Simulation summary

According to r2SCAN with HSE06 band edges, a vacancy on the F sublattice in cuspidine (Ca4Si2O7F2) (site 4e at 0.43 0.51 0.6, in the growth that favours it most) (remark: further charges may be stable) has a defect formation energy ΔHD,q (q = +1, EF = EV) of -3.06 eV, a defect formation energy ΔHD,q (q = 0, EF = EV) of 1.57 eV and a defect formation energy ΔHD,q (q = -1, EF = EV) of 7.47 eV.